Simulation summary

compound & space group & case & functional & remark & result \\
\hline
Ag$_{3}$TaS$_{4}$ & P$\bar{4}$3m & native S interstitial (S$_{\mathrm{i}}$) & r²SCAN+rVV10 with HSE06 band edges & further charges may be stable & transition level above valence band (0/-1) 2.33 eV; transition level below conduction band (0/-1) 0.44 eV; transition level above valence band (-1/-2) 2.45 eV; transition level below conduction band (-1/-2) 0.33 eV \\
Zn4SeS3 & P-43m & Se on Zn's site & DFT-HSE06 & - & transition level above valence band (-1/-2) 2.22 eV; transition level below conduction band (-1/-2) 0.84 eV \\
BABF & P$\bar{6}$2c & Mg-on-Al substitution (Mg$_{\mathrm{Al}}$) & DFT-HSE06 & - & transition level above valence band (0/-1) 1.21 eV; transition level below conduction band (0/-1) 7.09 eV \\
stannite Cu2MgSnS4 & - & Sm on Cu's site & r²SCAN with HSE06 band edges & further charges may be stable; 4f levels left out & transition level above valence band (+2/0) 1.00 eV; transition level below conduction band (+2/0) 0.48 eV \\
Cu2O3 & Fdd2 & Cl on O's site, site 8a at 0 0 0.08 & DFT-HSE06 & further charges may be stable & transition level above valence band (+1/0) 0.88 eV; transition level below conduction band (+1/0) 0.67 eV \\
calcium thiogallate & Fddd & S antisite on the Ga site (S$_{\mathrm{Ga}}$), 32h site at (0.12, 0.26, 0.75) & DFT-HSE06 & further charges may be stable & transition level above valence band (-1/-3) 2.55 eV; transition level below conduction band (-1/-3) 1.40 eV \\
InSiTe$_{3}$ & P$\bar{3}$1m & Si vacancy (V$_{\mathrm{Si}}$) & DFT-HSE06 & further charges may be stable & transition level above valence band (+2/+1) 0.74 eV; transition level below conduction band (+2/+1) 0.21 eV; transition level above valence band (+1/-2) 0.76 eV; transition level below conduction band (+1/-2) 0.19 eV \\
AgMgVO4 & Pnma & V vacancy & r²SCAN with HSE06 band edges & further charges may be stable & transition level above valence band (-4/-5) 2.95 eV; transition level below conduction band (-4/-5) 0.87 eV \\
Cu2HgGeSeS3 & Cm & F on S's site, site 4b at 0.35 0.28 0.22 & DD-RSH-CAM & - & transition level above valence band (+1/0) 1.26 eV; transition level below conduction band (+1/0) 0.00 eV \\
Li$_{2}$Pt(IO$_{3}$)$_{6}$ & P3 & native Pt interstitial (Pt$_{\mathrm{i}}$) & DFT-HSE06 & further charges may be stable & transition level above valence band (+1/0) 2.68 eV; transition level below conduction band (+1/0) 0.85 eV \\
defect chalcopyrite zinc gallium telluride & I$\bar{4}$ & Te antisite on the Ga site (Te$_{\mathrm{Ga}}$), multiplicity 2, Wyckoff letter c, fractional position 0, 0.5, 0.25 & DFT-HSE06 & - & transition level above valence band (+1/0) 0.62 eV; transition level below conduction band (+1/0) 1.18 eV; transition level above valence band (0/-1) 0.99 eV; transition level below conduction band (0/-1) 0.81 eV; transition level above valence band (-1/-2) 1.68 eV; transition level below conduction band (-1/-2) 0.12 eV \\
Na$_{2}$Ba$_{2}$UO$_{2}$S$_{4}$ & P$\bar{1}$ & La-on-Ba substitution (La$_{\mathrm{Ba}}$) & DFT-HSE06 & further charges may be stable & transition level above valence band (+1/0) 1.29 eV; transition level below conduction band (+1/0) 1.27 eV \\